| Formula | Space group | Case | Method | Remark | Maximum zone-center phonon frequency (no LO-TO splitting) [cm⁻¹] |
|---|---|---|---|---|---|
| O8 Sc1 V2 Y1 | I-4 | ε_biax = +0.75% in the (001) plane | DFT-PBEsol | without LO-TO splitting | 820 |